Formula & Symmetry & Theory & Result \\
\hline
Mg2HfO4 & Imma & PBEsol & volume of the unit cell 327.7 Å³; number of formula units Z 4 \\
CaMg$_2$N$_2$ & P$\bar{3}$m1 & r2SCAN & unit cell volume (Z = 1) 65.39 Å³ \\